YZrSn in P4/nmm, tetragonal was studied in hybrid DFT (HSE06), where its minimum optical phonon frequency ω_min at the Γ point (imaginary modes negative) equals 84.51 1/cm.